First-principles data

SrPd2Cd2 (I4/mmm) by r²SCAN -> ΔH_f -0.44 eV/atom
PbZn5P2Br6 (Pm) by r²SCAN+rVV10 -> ΔH_f -0.72 eV/atom
CoCr2O7 (C2) by r²SCAN+U -> ΔH_f -1.56 eV/atom
LuCrSe3 (Pnma) by r²SCAN+rVV10 -> ΔH_f -1.41 eV/atom